Calculated properties

- Nb1 P1 Ta2, (010)-oriented slab, around 14 Å in thickness, indices relative to the ordered structure's axes, outermost Nb exchanged for Mo: DFT-LDA WF 4.39 eV
- Ca1 Ga1 Pd2 (space group Fm3̄m), (110) slab: r2SCAN meta-GGA WF 3.10 eV